{"compound": "CuLa5S4", "space_group": "Cm, No. 8", "method": "r²SCAN", "ρ_calc [g cm⁻³]": 5.67, "formation energy ΔE_cp relative to the most competing phases [meV per atom]": 25, "E_coh per atom [eV per atom]": 5.49, "DOS at E_F [per eV per atom]": 0.64}
{"compound": "Cu2VO3(PO4)", "space_group": "Cm", "method": "GGA-PBEsol", "largest atomic magnetic moment [μ_B]": 0.56, "magnetisation μ_0M [T]": 0.00, "min(E_non-FM) − E_FM [meV per magnetic atom]": -17}
{"compound": "Co7Ta3B2", "space_group": "R-3m, No. 166", "method": "GGA-PBE", "bulk modulus B [GPa]": 264}
{"compound": "LaBaBrF4", "space_group": "R3m, No. 160", "method": "PBEsol ΔSCF", "Ce³⁺ Stokes shift [eV]": 0.45, "Ce³⁺ 5d level depth below the CBM [eV]": 1.12}
{"compound": "GaInNAs", "space_group": "R3m, No. 160", "method": "GGA-PBEsol", "remark": "without LO-TO splitting", "top zone-centre optical mode [cm⁻¹]": 472}
{"compound": "VRhO4", "space_group": "P21212, No. 18", "method": "r²SCAN", "calculated E_g^dir [eV]": 0.68}
{"compound": "SiSn", "space_group": "P-6m2, No. 187", "system": "+1.5% (0001) biaxial strain", "method": "MS2", "strain energy E_s [meV per atom]": 5.804, "average of the two in-plane principal stresses (tension taken as positive) [GPa]": 2.255}
{"compound": "TiNbN2", "space_group": "P-6m2, No. 187", "method": "r²SCAN", "softest optical mode frequency at q = 0 (negative if unstable) [cm⁻¹]": 192.3, "phonon-limited basal-plane resistivity at 300 K [μΩ·cm]": 54.55, "phonon contribution to the c-axis resistivity at 300 K [μΩ·cm]": 23.10, "EPC constant λ": 0.662, "electron mean free path (EMFP) at 300 K [nm]": 3.640}
{"compound": "Zn5HgTe6", "space_group": "Cm, No. 8", "system": "-3% (100) biaxial strain", "method": "MS2", "orientationally averaged effective hole mass (harmonic average) [m0]": 0.196}
{"compound": "HgB2S4", "space_group": "I-4", "method": "r²SCAN", "ρ_calc [g cm⁻³]": 4.81, "formation energy ΔE_cp relative to the most competing phases [meV per atom]": 57, "E_coh per atom [eV per atom]": 3.89}
{"compound": "In2GaP2As", "space_group": "I-4m2", "method": "HSE", "calculated E_gap [eV]": 1.28}
{"compound": "AuLuGe", "space_group": "P63mc, No. 186", "system": "at the lattice parameters of LaAuGe", "method": "r²SCAN", "DOS within ~0.2 eV of E_F [states/eV per atom]": 0.302}
{"compound": "Al2CaC2", "space_group": "P-3m1, No. 164", "method": "GGA-PBEsol", "magnetic moment [μ_B/atom]": 0.00}
{"compound": "CaFe2O4-type La2BaO4", "method": "HSE", "calculated E_gap [eV]": 4.51}
{"compound": "As2Te3", "space_group": "C2/m, No. 12", "system": "2D slab, layer count 4", "method": "PBE+D3(BJ)", "cleavage energy [J m⁻²]": 0.64}
{"compound": "MnBe2", "space_group": "P63/mmc", "method": "r²SCAN", "ρ_calc [g cm⁻³]": 4.32, "E_coh per atom [eV per atom]": 3.84, "DOS at E_F [per eV per atom]": 0.14, "experimental value": "density 4.494 g/cm³ (X-ray density)"}